Calculated properties

With r2SCAN, we obtain for monoclinic Cr1 Ge1 I4 (space group P2/m, No. 10) a μ_0M (r2SCAN) of 0.00 T.